C8H7BrO4 in P21/c by HSE06 -> calculated energy band gap 2.95 eV
CsKS in No. 216 by mBEEF -> average volume per atom 40.9 Å^3/atom
Fe2Sn4Y3 in No. 2 by r²SCAN -> density of states at the Fermi level with spin-orbit coupling 0.38 per eV per atom
Ag2Cl8RbTc in No. 2 by HSE06 -> calculated direct band gap 0.12 eV
Ag2BaBr9Cs3 in No. 164 by r2SCAN+rVV10 -> imaginary dielectric function ε_2 (interband only) at 0.5 eV 21, imaginary dielectric function ε_2 (interband only) at 0.75 eV 11, imaginary dielectric function ε_2 (interband only) at 1 eV 3.9, imaginary dielectric function ε_2 (interband only) at 1.25 eV 1.4, imaginary dielectric function ε_2 (interband only) at 1.5 eV 1.6, imaginary dielectric function ε_2 (interband only) at 2 eV 2.0
HfN5Y4 in No. 71 by LDA -> volumetric mass density 7.55 g/cm3, energy relative to the most stable decomposition products 20 meV atom⁻¹, electronic density of states at the Fermi level N(E_F) 0.14 per eV per atom
Cs2LiY(BH4)6 in Fm-3 by r²SCAN -> single-crystal elastic constant C11 29.0 GPa, single-crystal elastic constant C12 15.3 GPa, single-crystal elastic constant C44 14.4 GPa
AuBrCl3Ga in No. 1 by r2SCAN+rVV10 shifted to the HSE06 gap -> direct absorption onset at α = 1 μm⁻¹ 4.72 eV, calculated absorption onset relative to the band gap 1.02 eV, direct absorption onset at α = 10 μm⁻¹ 5.53 eV, 589 nm absorption coefficient due to k-conserving transitions 0.00 per μm, theoretical maximum power conversion efficiency of a 0.5 μm thick solar cell from direct absorption 0.0 %
GeNTe in No. 12, (023) facet, terminated by half a layer of Te over Ge, Ge, 2 Te and Ge, from the bulk band edges by HSE06 -> surface ionization potential (IP) 4.41 eV
Ca3Ni2Sn4 in No. 12 by r²SCAN -> single-crystal elastic constant C46 -1.6 GPa
monoclinic HfO2 in No. 14, Zr–vacancy defect pair (Zr_Hf–Vac_Hf) by HSE06 (remark: the host may rearrange around Zr_Hf–v_Hf(-1); Zr_Hf–v_Hf(-4) may not be converged) -> (-/4-) thermodynamic transition level above the valence band edge 2.08 eV, (-/4-) thermodynamic transition level below the conduction band edge 3.61 eV
BiSbSc2 in No. 166 by r2SCAN+rVV10 -> calculated energy band gap 0.00 eV
K4La3BiS8 in R-3m by r2SCAN shifted to the HSE06 gap+SOC -> ordinary-ray index of refraction at a wavelength of 589 nm 2.53, refractive index for 589 nm light polarised parallel to the c-axis 2.31
C4SiTi2W in No. 6, neutral Si self-interstitial (Si_i), 32-atom supercell, elemental reference states by r²SCAN -> energy of formation 1.53 eV
GeSi5 in No. 12 by HSE06 -> calculated minimum vertical band gap 1.180 eV
FO3V2 in No. 74 by r2SCAN+U -> 300 K effective density of valence-band states N_V 1.1e+20 cm⁻³, ΔE to next VB (same spin) 0.23 eV, E_VBM − E_VBM(opposite spin) 1.92 eV